Computed values

1. ordered Na$_{1.75}$Li$_{0.25}$S (space group P$\bar{4}$3m): DFT-PBEsol (remark: doubtful) mode-averaged Grüneisen parameter at T = 300 K 1.411